DFT results

Q: What does AM05 give for ordered Hg0.5Zn0.5Te in R3m, rhombohedral?
A: The unit cell volume (hexagonal axes) is 372.8 Å³ and the number of atoms in the cell is 12.

Q: What does r2SCAN meta-GGA give for AgGaTe2 in I-42d?
A: The volume of the unit cell is 490.4 Å³ and the number of atoms in the cell is 16.

Q: What does DFT (PBEsol) give for TaNi6As in P4/mmm, tetragonal?
A: The unit cell volume is 92.26 Å³ and the number of formula units Z is 1.

Q: What does HSE06 hybrid DFT give for Ba2PBr in R-3m, rhombohedral?
A: The cell volume V (hexagonal axes) is 450.8 Å³ and the number of formula units Z is 3.

Q: What does HSEsol give for CoAu2Ga2 in P3m1, trigonal (remark: doubtful)?
A: The unit cell volume is 83.90 Å³ and the number of atoms in the cell is 5.

Task: estimate the r2SCAN+SOC result for ordered Ta0.5Nb0.5Bi in Pmm2, orthorhombic.
Answer: unit-cell volume 183.1 Å³, number of atoms in the cell 8 and volume per atom 22.89 Å³

Q: What does r2SCAN meta-GGA give for La6Nb5SiO24 in P-1, triclinic?
A: The conventional cell volume is 999.4 Å³ and the number of formula units Z is 2.

Task: estimate the rev-vdW-DF2 result for H (hydrogen) in Cmce, orthorhombic (remark: doubtful).
Answer: unit-cell volume 94.80 Å³ and number of atoms in the cell 8

Q: What does r2SCAN meta-GGA give for InGe3N3 in P2_1/c, monoclinic?
A: The unit cell volume (Z = 8) is 899.9 Å³.

Q: What does OFR2 give for Hf4AuSnN2 in P-6m2, hexagonal?
A: The unit-cell volume (Z = 1) is 127.2 Å³ and the volume per atom is 15.90 Å³.

Task: estimate the BEEF-vdW result for MgZn2SSe2 in P3m1, trigonal.
Answer: cell volume V 116.3 Å³, number of formula units Z 1 and volume per atom 19.39 Å³

Q: What does PET-MAD-S 1.6 (machine-learned potential) give for InAl3As2P2 in P3m1, trigonal?
A: The unit cell volume is 183.9 Å³ and the number of formula units Z is 1.